Computed values

| formula | space group | functional | result |
|---|---|---|---|
| trigonal Hg2Hf2Sc3B8 | P-3m1 | r²SCAN | conventional cell volume (Z = 1) 184.3 Å³ |
| LaHSe | P63/mmc | r²SCAN+rVV10 | conventional cell volume (Z = 2) 117.4 Å³; volume per atom 19.56 Å³ |
| 1T-HfTe2 | P-3m1 | r²SCAN | conventional cell volume (Z = 1) 97.59 Å³; volume per atom 32.53 Å³ |
| monoclinic K6H4ClF | C2/m | SevenNet-0 (machine-learned potential) | conventional cell volume (Z = 2) 586.1 Å³ |
| monoclinic Ga7Li2 | Cm | r²SCAN+rVV10 | conventional cell volume 671.8 Å³; number of formula units Z 4 |
| monoclinic Co2SiGe | Cm | MACE-MPA-0 (machine-learned potential) | conventional cell volume (16 atoms) 200.4 Å³ |
| tetragonal VNa2SiO5 | P4/nmm | GGA-PBEsol | conventional cell volume (Z = 2) 209.9 Å³; volume per atom 11.66 Å³ |
| Hg5O2 | P-1 | rev-vdW-DF2 | conventional cell volume (7 atoms) 143.2 Å³ |
| Mn3Co13Be2Si2 | P4/mmm | r²SCAN | conventional cell volume (20 atoms) 214.8 Å³ |
| TiAs | P63/mmc | GGA-PBE | conventional cell volume 139.6 Å³; number of formula units Z 4 |
| hexagonal Lu2CN2O2 | P6_3/mmc | SevenNet-l3i5 (machine-learned potential) | conventional cell volume (Z = 2) 184.3 Å³ |
| hexagonal NiAlP | P6_3/mmc | MS-B86bl | conventional cell volume (Z = 2) 81.74 Å³ |
| triclinic FeW7P16O56 | P-1 | r²SCAN+U | conventional cell volume 1043 Å³; number of atoms in the cell 80 |
| orthorhombic BeRb2SiTe4 | Fddd | r²SCAN+rVV10 | conventional cell volume (64 atoms) 2303 Å³ |
| rhombohedral MgSnC2O6 | R-3 | r²SCAN | conventional cell volume (hexagonal axes) 342.3 Å³; number of atoms in the cell 30 |
| tetragonal InYAg2Te4 | I-4 | SevenNet-l3i5 (machine-learned potential) | conventional cell volume 582.5 Å³; number of formula units Z 2 |
| hexagonal Sc2TeSe | P-6m2 | GGA-PBEsol | conventional cell volume (4 atoms) 88.53 Å³ |
| triclinic WCaSrO5 | P1 | PET-OMat-S (machine-learned potential) | conventional cell volume (8 atoms) 131.9 Å³ |
| tetragonal NdB4 | P4/mbm | MS2 | conventional cell volume 211.2 Å³; number of atoms in the cell 20 |
| tetragonal MnCuGdGe2 | I-4m2 | HISS | conventional cell volume 181.8 Å³; number of atoms in the cell 10 |
| orthorhombic YBH | Cmcm | r²SCAN+rVV10 | conventional cell volume 145.8 Å³; number of formula units Z 4; volume per atom 12.15 Å³ |
| rhombohedral SnGeSSe | R3m | LDA | conventional cell volume (hexagonal axes) 267.8 Å³; number of formula units Z 3 |
| orthorhombic BiZnMg3CsAs2 | Pmm2 | HSE | conventional cell volume (8 atoms) 228.0 Å³ |
| cubic InCaF6 | Fm-3m | GGA-PBEsol | conventional cell volume 638.7 Å³; number of formula units Z 4 |
| spinel LiTi2O4 | Fd-3m | GGA-PBE | conventional cell volume 602.0 Å³; number of formula units Z 8 |
| Ti3Ni2Rh | P4/mmm | r²SCAN | conventional cell volume 83.46 Å³; number of formula units Z 1 |
| monoclinic Mo2Nb4ZrHfB8 | P2/m | GGA-PBEsol | conventional cell volume 193.5 Å³; number of atoms in the cell 16; volume per atom 12.09 Å³ |
| tetragonal CaBa4O5 | I4/mmm | rigid-ion Morse (force field) | conventional cell volume (20 atoms) 389.4 Å³ |
| Ta2TiVC4 | Pmmm | PET-OMat-S (machine-learned potential) | conventional cell volume 84.14 Å³; number of formula units Z 1 |
| orthorhombic Al2GaPdIr2Ta3 | Amm2 | GGA-PBEsol | conventional cell volume 277.9 Å³; number of atoms in the cell 18 |
| cubic Cd4TeSe3 | P-43m | bond-order (force field) | conventional cell volume 232.7 Å³; number of atoms in the cell 8 |
| C15 W2Zr | - | r²SCAN | conventional cell volume (Z = 8) 445.2 Å³; volume per atom 18.55 Å³ |